First-principles data

Cd3Hg2Zn3S8 in P3m1; Stillinger-Weber (force field); cell volume per atom: 23 Å3/atom